DFT results

formula, symmetry, system, method, result
Sn₃Se₂Te, P-3m1, initially P3m1, rev-vdW-DF2, formation energy -0.41 eV/atom
InHg₂LiSe₂S₂, P-4, ε_biax = +2% in the (001) plane, r2SCAN meta-GGA, lattice constant a 6.033 Å; lattice constant c 11.55 Å; density 5.887 g/cm³; mean distance to the nearest neighbour 2.522 Å; shortest distance from In to its first shell of neighbours 2.497 Å; longest distance from In to its first shell of neighbours 2.598 Å